Computed values

When monoclinic MnTaS₄ (space group P2/m, No. 10) is calculated with r²SCAN with spin–orbit coupling, the BH_max limit is 28 kJ/m³ and the spin contribution to the magnetization is 0.37 T.